CdSnIBr3 (Cm, #8) was studied in LDA, where its unit cell volume equals 374.7 Å³, its number of atoms in the cell equals 12 and its volume per atom equals 31.22 Å³.
Within r²SCAN+rVV10, RbReH2Cl8 (P-1, #2) is found to have a unit cell volume (Z = 1) of 301.6 Å³.